DFT results

Na7Fe2O6 (P21/m) by r²SCAN → cell volume (Z = 2) 397.8 Å³